Simulation summary

Compound, Symmetry, Case, Functional, Result
LiRu7Rh4, "P-6m2, no. 187", spin-orbit: if heavy, r2SCAN, "r2SCAN square-wire resistivity ρ (w = 8 nm, T = 300 K, any SOC correction included) 11.0 μΩ·cm"
Be16BC7, "P4/mmm, no. 123", -, r2SCAN, "r2SCAN square-wire resistivity ρ (w = 8 nm, T = 300 K, any SOC correction included) 43.2 μΩ·cm; Drude momentum relaxation time of electrons at room temperature in r2SCAN, with any spin-orbit coupling correction included 14.0 fs; phonon-limited resistivity at 77 K from the Ziman formula (r2SCAN, including any spin-orbit correction) 2.28 μΩ·cm; r2SCAN plasma energy including any spin-orbit correction 2.70 eV; temperature coefficient of the phonon-limited resistivity at room temperature 0.523 % per K; ρ_max/ρ_min over directions (r2SCAN, SOC-corrected where applicable) 45.23"
LaRhGa4, "Cmcm, no. 63", -, r2SCAN, "r2SCAN square-wire resistivity ρ (w = 8 nm, T = 300 K, any SOC correction included) 26.4 μΩ·cm; Drude momentum relaxation time of electrons at room temperature in r2SCAN, with any spin-orbit coupling correction included 9.2 fs; phonon-limited resistivity at 77 K from the Ziman formula (r2SCAN, including any spin-orbit correction) 5.46 μΩ·cm; unscreened plasma frequency ωp from the r²SCAN functional 4.40 eV; d ln ρe-ph/dT at room temperature (r2SCAN, SOC-corrected where applicable) 0.348 % per K; ρ_max/ρ_min over directions (r2SCAN, SOC-corrected where applicable) 3.27"
Zr4N, "Cmce, no. 64", -, r2SCAN, "r2SCAN square-wire resistivity ρ (w = 8 nm, T = 300 K, any SOC correction included) 76.9 μΩ·cm; Drude momentum relaxation time of electrons at room temperature in r2SCAN, with any spin-orbit coupling correction included 15.6 fs; phonon-limited resistivity at 77 K from the Ziman formula (r2SCAN, including any spin-orbit correction) 7.69 μΩ·cm; unscreened plasma frequency ωp from the r²SCAN functional 2.44 eV; d ln ρe-ph/dT at room temperature (r2SCAN, SOC-corrected where applicable) 0.372 % per K; ρ_max/ρ_min over directions (r2SCAN, SOC-corrected where applicable) 1.25"
CaRhGa6, "P4/mmm, no. 123", -, r2SCAN, "r2SCAN square-wire resistivity ρ (w = 8 nm, T = 300 K, any SOC correction included) 31.0 μΩ·cm; Drude momentum relaxation time of electrons at room temperature in r2SCAN, with any spin-orbit coupling correction included 7.1 fs; phonon-limited resistivity at 77 K from the Ziman formula (r2SCAN, including any spin-orbit correction) 4.20 μΩ·cm; r2SCAN plasma energy including any spin-orbit correction 5.66 eV; d ln ρe-ph/dT at room temperature (r2SCAN, SOC-corrected where applicable) 0.350 % per K; maximum-to-minimum directional resistivity ratio 1.64"
In2Ti5N3, R-3m, -, r2SCAN, "r2SCAN square-wire resistivity ρ (w = 8 nm, T = 300 K, any SOC correction included) 73.0 μΩ·cm; Drude momentum relaxation time of electrons at room temperature in r2SCAN, with any spin-orbit coupling correction included 9.9 fs; phonon-limited resistivity at 77 K from the Ziman formula (r2SCAN, including any spin-orbit correction) 4.49 μΩ·cm; r2SCAN plasma energy including any spin-orbit correction 2.88 eV; d ln ρe-ph/dT at room temperature (r2SCAN, SOC-corrected where applicable) 0.440 % per K; ρ_max/ρ_min over directions (r2SCAN, SOC-corrected where applicable) 1.35"
Ba2CuGeSi2, "Imm2, no. 44", spin-orbit: if heavy, r2SCAN, "r2SCAN square-wire resistivity ρ (w = 8 nm, T = 300 K, any SOC correction included) 52.0 μΩ·cm"